Simulation summary

| Crystal | Space group | Functional | Result |
|---|---|---|---|
| RbBaPuBr6 | P-31c | r2SCAN+U | magnetization 0.15 T |
| YNi2Si2 | Pbcm | r2SCAN | first-step mass gain due to Mg uptake 32.4 % |